DFT results

Q: What does r2SCAN give for Ti5V7 (P-3m1)?
A: The cell volume per atom is 15.4 Å³ per atom.

Q: What does r2SCAN+rVV10 give for La4N2TeSe2 (C2/m)?
A: The density of states effective mass for electrons is 1.3 mₑ, the effective density of states in the conduction band at 300 K is 3.5e+19 per cm³, the energy separation to the next conduction band is 0.96 eV, the effective mass of holes is 1.1 mₑ, the valence-band density-of-states effective mass is 1.9 mₑ and the effective DOS Nv (T = 300 K) is 6.6e+19 per cm³.

Task: estimate the r2SCAN result for Rb3Np(PO4)2 (C2/m).
Answer: Np spin moment magnitude (with SOC) 3.33 Bohr magnetons and total spin moment M_spin with spin–orbit coupling (SOC) 3.88 μB per formula unit

Task: estimate the r2SCAN result for ScNiIn (P-62m).
Answer: Im ε_inter at ħω = 3 eV 14 and Im ε_inter at ħω = 5 eV 5.9

Task: estimate the PBEsol result for RuCu4Ni4 (I4/mmm).
Answer: cell volume per atom 11.2 Å³ per atom

Task: estimate the r2SCAN result for TiTaMoAl (P4mm).
Answer: elastic tensor component C11 273 GPa, elastic tensor component C12 127 GPa, elastic tensor component C13 117 GPa, elastic tensor component C33 246 GPa, elastic tensor component C44 85.1 GPa and elastic tensor component C66 87.7 GPa

Q: What does HSE06 give for FeAuZn (P4/nmm) (remark: doubtful: it includes the strain energy of another functional's geometry)?
A: The formation energy per atom is -0.08 eV atom⁻¹.

Q: What does r2SCAN give for Zr2Pd2Al (C2/c)?
A: The cell volume per atom is 18.1 Å³ per atom.

Q: What does r2SCAN with HSE06 band edges give for an As-site vacancy in ZnSnAsP (I212121) (remark: further charges may be stable)?
A: The ZPL (h⁺ capture at q = -1) is 0.69 eV, the Franck–Condon shift for hole capture at charge -1 is 0.16 eV, the ⟨ħω⟩ (h⁺ capture, initial q = -1) is 18 meV, the lower bound on the electron–phonon coupling strength (Huang–Rhys S) for hole capture at defect charge -1 is 9.1, the classical energy barrier for hole capture by multiphonon emission at charge -1 is 0.42 eV and the peak photon energy emitted if hole capture by the -1 charge state is radiative is 0.52 eV.

Q: What does r2SCAN+rVV10 give for In2TeSe4 (I4/m) (T = 300 K)?
A: The κL along a in a single 100 nm grain is 1.8 W m⁻¹ K⁻¹, the lattice thermal conductivity along the b axis within a single 100 nm grain is 1.8 W m⁻¹ K⁻¹ and the grain-interior phonon thermal conductivity parallel to c at 100 nm grain size is 2.5 W m⁻¹ K⁻¹.

Q: What does PBEsol give for TiCo2Ni (P4/mmm)?
A: The cell volume per atom is 11.2 Å³ per atom.

Q: What does r2SCAN give for ThCu3Al2 (Cmmm)?
A: The Th-site Vzz is -2.45 ×10²¹ V/m², the electric field gradient asymmetry η at the thorium nucleus is 0.65, the size of the Th NMR quadrupolar coupling CQ is 184 MHz, the max. NQR freq. (Th) is 51.5 MHz, the Al-site Vzz is 0.64 ×10²¹ V/m² and the electric field gradient asymmetry η at the aluminum nucleus is 0.71.

Task: estimate the r2SCAN result for the (010) surface of LaPdIn4 (Cmcm) (ending in half a plane of In over In).
Answer: E_surf 0.84 J/m2

Q: What does r2SCAN give for Y2Ir2In (Immm)?
A: The elastic tensor component C44 is 24.9 GPa, the elastic tensor component C55 is 43.1 GPa and the elastic tensor component C66 is 33.3 GPa.

Task: estimate the r2SCAN0 result for Cd2SiO4 (Fddd).
Answer: calculated electronic band gap 4.40 eV

Q: What does N12 give for RuPd4NiSi3 (Amm2)?
A: The formation energy per atom is -0.72 eV atom⁻¹.

Q: What does r2SCAN with HSE06 band edges give for an O-site vacancy in Ag3In(AsO4)2 (C2/m) (4i site, fractional coordinates 0.24, 0, 0.1, in equilibrium with the competing phases the host would decompose into) (remark: further charges may be stable; The perfect crystal gains by a distortion that a defect or a carrier set off in another calculation, so it is probably unstable at 0 K, and these numbers are for the undistorted form)?
A: The defect formation energy ΔHD,q (q = 0, EF = EV) is 0.73 eV.

Task: estimate the r2SCAN+U+rVV10 result for Tl2SrMnCl6 (R-3).
Answer: net spin moment 0.00 μ_B/atom

Q: What does r2SCAN give for W3Al (Pm-3n)?
A: The density is 15.66 g/cc, the formation energy with respect to competing phases is -13 meV per atom, the cohesive energy is 6.97 eV atom⁻¹ and the total density of states (TDOS) at EF is 0.39 per eV per atom.

Task: estimate the HSE06 result for CoSF (P2/m).
Answer: high-frequency relative permittivity 5.64, index of refraction 2.37, refractive index anisotropy (Δn) 0.567, reflectivity below the band gap 0.166 and clamped-ion polarisability 5.84 Å³ per formula unit

Q: What does HSE06+SOC give for electrons in Cu2Al2Te3Se (C2)?
A: The maximum PF/τ at 300 K is 9.8 ×10¹⁰ W/(m K² s), the maximum PF/τ at 600 K is 34 ×10¹⁰ W/(m K² s) and the maximum PF/τ at 900 K is 63 ×10¹⁰ W/(m K² s).

Task: estimate the r2SCAN result for Sc8CS3 (R-3m).
Answer: Im ε_inter at ħω = 0.5 eV 52, Im ε_inter at ħω = 0.75 eV 40, Im ε_inter at ħω = 1 eV 23, Im ε_inter at ħω = 1.25 eV 20, Im ε_inter at ħω = 1.5 eV 17 and Im ε_inter at ħω = 2 eV 12

Task: estimate the r2SCAN+U+rVV10 result for Cu3(SeO3)2F2 (C2/m).
Answer: cell volume per atom 13.1 Å³ per atom

Task: estimate the r2SCAN result for the 193Ir Mössbauer spectrum of CaLaIrGe2 (C2/m).
Answer: Ir isomer shift relative to Ir metal 0.73 mm/s